La3CoIn (#194)
functional: DFT (r2SCAN)
electrons per atom (filled shells, In 5s): 1.2
band centre from the Fermi level (filled shells, In 5s): -5.29 eV
electrons per atom (filled shells, In 5p): 2.2
band centre from the Fermi level (filled shells, In 5p): -1.22 eV

BeZn3S3Te (#156)
functional: BEEF-vdW
energy of formation: -0.70 eV/atom

amorphous AgTeSe (atomic ratio Ag:Te:Se = 15:25:60)
functional: r²SCAN+rVV10
remark: a learned potential made the glass; its conductivities tend to be high
Cahill-Pohl minimum thermal conductivity at 300 K: 0.28 W/(m K)
Cahill-Pohl minimum thermal conductivity at high temperature: 0.29 W/(m K)
longitudinal speed of sound: 2.38 km/s
transverse speed of sound: 1.22 km/s

Zr5VC6 (#164)
functional: DFT (LDA)
calculated band gap: 0.00 eV

Sc3ZnO (Pm-3m)
functional: DFT (r2SCAN)
volume: 16.4 Å³/atom

Mn3SnGe2 (#191)
functional: HSE12s
remark: doubtful: it relaxed to a cell whose proportions differ from the given one's by over 8%
lowest optical phonon at the zone centre (negative if imaginary): 48.42 cm⁻¹

Ba3Hf2S7 (I4/mmm), electrons
functional: HSE06+SOC
Seebeck coefficient at 600 K (doping 1e+18 per cm³): -499 μV/K
Seebeck coefficient at 600 K (doping 1e+19 per cm³): -303 μV/K
Seebeck coefficient at 600 K (doping 1e+20 per cm³): -126 μV/K

ordered GeTe0.25Se0.75 (#31)
functional: r²SCAN+SOC
remark: The undoped crystal's own electrons and holes change the coefficient by 10 μV/K or more up to 10¹⁸ per cm³ at 600 K and up to 10¹⁹ at 900 K, and the second set's often at heavier doping and lower temperature too. Those values hang on the gap, and on giving electrons and holes the same relaxation time. r2SCAN usually makes a gap too narrow. HSE06 gives these bands a gap of 0.81 eV
undoped Seebeck coefficient (c, 300 K): -788 μV/K
undoped Seebeck coefficient (c, 600 K): -302 μV/K
undoped Seebeck coefficient (c, 900 K): -186 μV/K

F-43m AlP(100) deposited on I4/mmm Sr4As2O(001)
functional: r²SCAN+rVV10 with HSE06 band edges
valence offset (film less substrate): -0.92 eV
conduction offset (film less substrate): -0.40 eV

Ba3Ga3N5 (C2/c)
functional: hybrid DFT (HSE06)
calculated band gap: 2.55 eV

HfOS (#198), holes
functional: HSE06+SOC
Seebeck coefficient at 300 K (doping 1e+18 per cm³): 541 μV/K
Seebeck coefficient at 300 K (doping 1e+19 per cm³): 344 μV/K
Seebeck coefficient at 300 K (doping 1e+20 per cm³): 161 μV/K
Seebeck coefficient at 300 K (doping 1e+21 per cm³): 52 μV/K

Co2UN2 (#99)
functional: DFT (r2SCAN)
remark: the magnetic order is undecided
net moment: 0.61 μB/atom